r2SCAN meta-GGA run on Tl3BiTe4 (space group I4/mmm) finished: unit cell volume (16 atoms) = 540.0 Å³
DFT (PBEsol) run on Li2CuIn (space group Fm-3m) finished: unit cell volume = 237.6 Å³, number of atoms in the cell = 16, volume per atom = 14.85 Å³
r²SCAN+rVV10 run on LiAuTe (space group F-43m) finished: unit cell volume (12 atoms) = 263.5 Å³
DFT-LDA run on epsilon-dititanium nitride finished: unit cell volume = 70.52 Å³, number of atoms in the cell = 6
r2SCAN meta-GGA run on VFeCoGe (space group F-43m) finished: unit cell volume = 186.6 Å³, number of atoms in the cell = 16, volume per atom = 11.66 Å³
r2SCAN meta-GGA run on MoMnNi2 (space group I4/mmm) (remark: doubtful) finished: unit cell volume = 97.48 Å³, number of formula units Z = 2, volume per atom = 12.19 Å³
DFT-LDA run on AlB2-type MgB2 (space group P6/mmm) finished: unit cell volume (3 atoms) = 27.69 Å³
r²SCAN+U run on CoBO3 (space group P-1) finished: unit cell volume = 118.4 Å³, number of atoms in the cell = 10
r2SCAN meta-GGA run on Nb2V2C3 (space group C2/m) finished: unit cell volume = 159.6 Å³, number of formula units Z = 2
DFT (PBE) run on WRe (space group Pm-3m) finished: unit cell volume = 31.16 Å³, number of atoms in the cell = 2
DFT (PBE) run on CsInI4 (space group I41) finished: unit cell volume = 2013 Å³, number of formula units Z = 4, volume per atom = 83.87 Å³
DFT (PBEsol) run on Ba2AlNbO6 (space group Fm-3m) finished: unit cell volume = 499.4 Å³, number of formula units Z = 4
r2SCAN meta-GGA run on CaYAl6 (space group Pmm2) finished: unit cell volume (8 atoms) = 162.0 Å³
HSE06 hybrid DFT run on NaAlGeO4 (space group I-4) finished: unit cell volume (14 atoms) = 198.8 Å³
LDA+U run on YMnCo4 (space group F-43m) finished: unit cell volume (24 atoms) = 302.8 Å³, volume per atom = 12.62 Å³
HSE06 hybrid DFT run on SrAu2GaSn (space group I-4m2) finished: unit cell volume = 235.7 Å³, number of formula units Z = 2
r2SCAN meta-GGA run on TiNi2Cu (space group P4/mmm) finished: unit cell volume = 47.64 Å³, number of atoms in the cell = 4
PET-OMat-S (machine-learned potential) run on CoPtAgAl (space group F-43m) finished: unit cell volume (16 atoms) = 231.4 Å³
MACE-MPA-0 (machine-learned potential) run on Ba3SrTa2O9 (space group P-3m1) finished: unit cell volume = 241.5 Å³, number of formula units Z = 1
r2SCAN meta-GGA run on KPt3 (space group Pm-3m) finished: unit cell volume (Z = 1) = 69.72 Å³, volume per atom = 17.43 Å³
r²SCAN+rVV10 run on AuHgP (space group F-43m) finished: unit cell volume (12 atoms) = 243.0 Å³, volume per atom = 20.25 Å³
r²SCAN+rVV10 run on Ba2ZnGe3 (space group Imm2) finished: unit cell volume = 324.8 Å³, number of formula units Z = 2
r2SCAN meta-GGA run on Sc2MgIr4Al (space group P4/mmm) finished: unit cell volume = 122.3 Å³, number of formula units Z = 1
DFT (PBEsol) run on BaSiSb2O8 (space group C2/m) finished: unit cell volume = 346.6 Å³, number of atoms in the cell = 24
optB86b-vdW run on monticellite (CaMgSiO4) (space group Pnma) finished: unit cell volume = 342.2 Å³, number of formula units Z = 4
DFT (PBEsol) run on BaAlSi (space group P-6m2) finished: unit cell volume (3 atoms) = 80.56 Å³
r²SCAN+rVV10 run on LiTiNS (space group Pmmn) finished: unit cell volume (8 atoms) = 109.0 Å³
r2SCAN meta-GGA run on FeNi9Sb2 (space group P4/mmm) finished: unit cell volume = 144.2 Å³, number of atoms in the cell = 12
r2SCAN meta-GGA run on Ca6CuAu2Bi3 (space group Immm) finished: unit cell volume (24 atoms) = 647.5 Å³, volume per atom = 26.98 Å³
AM05 run on TiTaNbAl5 (space group P4/mmm) finished: unit cell volume (8 atoms) = 127.7 Å³, volume per atom = 15.96 Å³
DFT (PBEsol) run on RuO2 (ruthenium dioxide) (space group P4_2/mnm) finished: unit cell volume = 61.71 Å³, number of atoms in the cell = 6
PET-OMAD-S (machine-learned potential) run on BaSrHg4 (space group F-43m) finished: unit cell volume = 663.1 Å³, number of formula units Z = 4